We ran r2SCAN meta-GGA on orthorhombic YTaB4 [#55] and found that its total magnetic moment is 0.00 μB per formula unit.
When orthorhombic CaNi2Cd3 [#63] is calculated with DFT (PBE), the total magnetic moment is 0.00 μB per formula unit.
We ran BEEF-vdW on orthorhombic MnPtCo3Ni3 [#38] (remark: another spin order may be lower) and found that its total magnetic moment is 10.42 μB per formula unit.
We ran HSE06 hybrid DFT on rutile tellurium(IV) oxide and found that its total magnetic moment is 0.00 μB per formula unit.
We ran r²SCAN+U+rVV10 on LiMnH4P4O14 [P-1] and found that its total magnetic moment is 0.00 μB per formula unit.
When orthorhombic NdPtIn [#62] is calculated with DFT (PBE) (remark: 4f moments left out), the total magnetic moment is 0.00 μB per formula unit.
When hexagonal ZrFe6Si6 [#191] is calculated with DFT-LDA (remark: not the ground state), the total magnetic moment is 6.13 μB per formula unit.
When cubic GaCr4Se8 [#216] is calculated with r2SCAN meta-GGA, the total magnetic moment is 11.00 μB per formula unit.
We ran DFT (PBEsol) on W5Si3 [I4/mcm] and found that its total magnetic moment is 0.00 μB per formula unit.
We ran r2SCAN meta-GGA on triclinic W2Os2Al11 [#2] and found that its total magnetic moment is 0.00 μB per formula unit.
We ran DFT (PBE) on tetragonal strontium iron arsenide [#139] and found that its total magnetic moment is 0.00 μB per formula unit.
When orthorhombic strontium tellurite [#60] is calculated with r²SCANh, the total magnetic moment is 0.00 μB per formula unit.
When LiCuAs [F-43m] is calculated with DFT (PBEsol), the total magnetic moment is 0.00 μB per formula unit.
We ran HSEsol on tetragonal In2GeS [#122] and found that its total magnetic moment is 0.00 μB per formula unit.
When tetragonal Sr4Ni7Sn9 [#115] is calculated with DFT (PBE), the total magnetic moment is 0.00 μB per formula unit.
When BaPbRu2O6 [P4/mmm] is calculated with DFT (PBE) (remark: doubtful; another spin order may be lower), the total magnetic moment is 3.70 μB per formula unit.